Computed values

PtAs<sub>2</sub>(100) [Pa-3]/GaSb(100) [F-43m] by r²SCAN+rVV10 with HSE06 band edges → conduction offset (film less substrate) -0.09 eV
Rb<sub>2</sub>P<sub>3</sub>(111) [Fmmm]/GeTe(11-20) [R3m] by r²SCAN+rVV10 with HSE06 band edges → conduction offset (film less substrate) 0.57 eV
GeSb<sub>2</sub>Te<sub>4</sub>(0001) [R-3m]/ZnTe(111)B [F-43m] by r²SCAN+rVV10 with HSE06 band edges → conduction offset (film less substrate) -2.05 eV
I-42d ZnSnP2(101) on I-42d CuInS2(101), fit 2 by r²SCAN+rVV10 with dielectric-dependent hybrid r²SCAN band edges (remark: this method missed its lab check) → conduction offset (film less substrate) 0.92 eV
R-3c GaF3(01-12) on P3221 SiO2(10-10) by r²SCAN+rVV10 with HSE06 band edges → conduction offset (film less substrate) -1.97 eV